{"formula": "NaRhTeO6", "sg": "P-31c", "xc": "DFT (r2SCAN)", "Rh local moment [Bohr magnetons]": 0.86, "O local moment [Bohr magnetons]": 0.14}
{"formula": "ordered Mg0.5Zn0.5Se", "sg": "P-4m2", "case": "(001) plane strained biaxially by +2.25%, remaining dimensions unchanged", "xc": "DD-RSH-CAM", "computed minimum direct band gap [eV]": 3.166}
{"formula": "Pmmn RuB2(001) on F-43m SiC(110)", "xc": "r2SCAN+rVV10", "remark": "this method failed a lab check: work of separation", "work of separation W_sep [J/m²]": 2.71}
{"formula": "brownmillerite dicalcium ferrite", "case": "at T = 600 K", "xc": "r2SCAN+U", "percentage ratio of third-order to harmonic forces under classical thermal sampling": 25, "four-phonon percentage of the total scattering rate of heat-carrying phonons": 13, "100 × κC/(κP + κC)": 43}